Calculated properties

Task: estimate the hybrid DFT (HSE06) result for RbLiSnSe₂ [C2/m].
Answer: calculated band gap 1.8 eV

Task: estimate the DFT (r2SCAN) result for TiSn₂O₆ [Pbcn] (no spin).
Answer: calculated band gap 3.2 eV